DFT results

formula	symmetry	method	n(0)	high-frequency dielectric constant	optical constant n at 589 nm	static electronic birefringence	birefringence value (Δn) at λ = 589 nm	optical absorption edge at 1 μm⁻¹ (direct transitions only) [eV]
Na2PdS2	Immm	r²SCAN shifted to the HSE06 gap	2.46	6.06	2.79	0.780	1.099	2.43